First-principles data

Task: estimate the r2SCAN result for Mn3RhIr4 (space group Cmmm, orthorhombic).
Answer: net moment 0.32 μB per atom

Q: What does r2SCAN+rVV10 give for Fr3Ra2SbBr4 (space group P-3m1, trigonal)?
A: The net moment is 0.00 μB per atom.